DFT results

At the HSE06 level, Mg4FeO5 in P-1, no. 2 shows a largest absolute integrated magnetization in any Fe atomic sphere of 3.42 μ_B and a largest absolute integrated magnetization in any O atomic sphere of 0.12 μ_B. According to HSE06, CsRbNiCl4 in P21/m, no. 11 has a largest absolute integrated magnetization in any Ni atomic sphere of 1.67 μ_B. According to HSE06, RbCo2F6 in C2/m, no. 12 has a largest absolute integrated magnetization in any Co atomic sphere of 2.96 μ_B and a largest absolute integrated magnetization in any F atomic sphere of 0.14 μ_B. At the HSE06 level, CuAu2F8 in P21/c, no. 14 shows a largest absolute integrated magnetization in any Cu atomic sphere of 0.83 μ_B. At the HSE06 level, MnInBr2F in P4/mmm shows a largest absolute integrated magnetization in any Mn atomic sphere of 4.07 μ_B. According to HSE06, Ba2Co(BO3)2 in C2/m, no. 12 has a largest absolute integrated magnetization in any Co atomic sphere of 2.57 μ_B. At the HSE06 level, Zn3Ni4Sb2O12 in C2/c, no. 15 shows a largest absolute integrated magnetization in any Ni atomic sphere of 1.70 μ_B and a largest absolute integrated magnetization in any O atomic sphere of 0.14 μ_B. According to HSE06, AgPdO3 in Cmmm, no. 65 has a largest absolute integrated magnetization in any Ag atomic sphere of 0.39 μ_B and a largest absolute integrated magnetization in any O atomic sphere of 0.24 μ_B. At the HSE06 level, K2CeMnO4 in P2/m, no. 10 shows a largest absolute integrated magnetization in any Mn atomic sphere of 4.31 μ_B. According to HSE06, Cs2CrIF6 in I4/mmm, no. 139 has a largest absolute integrated magnetization in any Cr atomic sphere of 2.40 μ_B. According to HSE06, Ca2MgPtO6 in P21/c, no. 14 has a largest absolute integrated magnetization in any Pt atomic sphere of 0.65 μ_B and a largest absolute integrated magnetization in any O atomic sphere of 0.19 μ_B. According to HSE06, LiCdMoF6 in P-31c, no. 163 has a largest absolute integrated magnetization in any Mo atomic sphere of 1.76 μ_B. At the HSE06 level, TbYCr2O8 in F222, no. 22 (remark: 4f moments left out) shows a largest absolute integrated magnetization in any Cr atomic sphere of 0.79 μ_B. At the HSE06 level, SrCu3Mn4O12 in Im-3, no. 204 shows a largest absolute integrated magnetization in any Mn atomic sphere of 2.63 μ_B and a largest absolute integrated magnetization in any Cu atomic sphere of 0.72 μ_B. According to HSE06, TiVMoO6 in P42nm, no. 102 has a largest absolute integrated magnetization in any V atomic sphere of 1.49 μ_B and a largest absolute integrated magnetization in any Mo atomic sphere of 0.55 μ_B. At the HSE06 level, LiVMoF6 in P-31c, no. 163 shows a largest absolute integrated magnetization in any V atomic sphere of 2.28 μ_B and a largest absolute integrated magnetization in any Mo atomic sphere of 1.80 μ_B. According to HSE06, Ag2V2O7 in C2/c has a largest absolute integrated magnetization in any Ag atomic sphere of 0.50 μ_B. According to HSE06, Cs2MnCl4 (cesium tetrachloromanganate(II)) in P21/m, no. 11 has a largest absolute integrated magnetization in any Mn atomic sphere of 4.30 μ_B. When Cs2MnCl4 (α (low-temperature, K2NiF4 type), I4/mmm) is measured, the ordered moment is 4.9 μB (for Mn, 4.2 K, neutron diffraction). According to HSE06, Y4IrTeSe2 in P2/m, no. 10 has a largest absolute integrated magnetization in any Y atomic sphere of 0.13 μ_B. At the HSE06 level, RbCuCrCl6 in C2 shows a largest absolute integrated magnetization in any Cr atomic sphere of 2.73 μ_B and a largest absolute integrated magnetization in any Cu atomic sphere of 0.68 μ_B. At the HSE06 level, BaMnRuO6 in P312, no. 149 shows a largest absolute integrated magnetization in any Mn atomic sphere of 2.58 μ_B, a largest absolute integrated magnetization in any Ru atomic sphere of 1.00 μ_B and a largest absolute integrated magnetization in any O atomic sphere of 0.14 μ_B. According to HSE06, Pb2VBr6 in R-3, no. 148 has a largest absolute integrated magnetization in any V atomic sphere of 2.56 μ_B. According to HSE06, Ba2MnNbO6 in C2/c, no. 15 has a largest absolute integrated magnetization in any Mn atomic sphere of 3.38 μ_B. At the HSE06 level, Mg30AlTiO32 in P4/mmm, no. 123 shows a largest absolute integrated magnetization in any Ti atomic sphere of 1.75 μ_B. According to HSE06, CaCo3O(PO4)3 in P21/m, no. 11 has a largest absolute integrated magnetization in any Co atomic sphere of 3.12 μ_B and a largest absolute integrated magnetization in any O atomic sphere of 0.19 μ_B. According to HSE06, K3Ag2O4 in Cmcm, no. 63 has a largest absolute integrated magnetization in any Ag atomic sphere of 0.42 μ_B and a largest absolute integrated magnetization in any O atomic sphere of 0.17 μ_B. According to HSE06, Ti13O22 in P-1 has a largest absolute integrated magnetization in any Ti atomic sphere of 0.68 μ_B. According to HSE06, Ba2NiPuO6 in Fm-3m has a largest absolute integrated magnetization in any Pu atomic sphere of 2.35 μ_B, a largest absolute integrated magnetization in any Ni atomic sphere of 1.65 μ_B and a largest absolute integrated magnetization in any O atomic sphere of 0.11 μ_B. According to HSE06, ZnMnGe2O6 in P21/c, no. 14 has a largest absolute integrated magnetization in any Mn atomic sphere of 4.24 μ_B. At the HSE06 level, α′-NaV2O5 shows a largest absolute integrated magnetization in any V atomic sphere of 0.40 μ_B and a largest absolute integrated magnetization in any O atomic sphere of 0.15 μ_B. At the HSE06 level, SrCrAsO6 in P312, no. 149 shows a largest absolute integrated magnetization in any Cr atomic sphere of 0.99 μ_B. At the HSE06 level, Gd2V2O7 in P-1 shows a largest absolute integrated magnetization in any Gd atomic sphere of 6.86 μ_B and a largest absolute integrated magnetization in any V atomic sphere of 0.73 μ_B.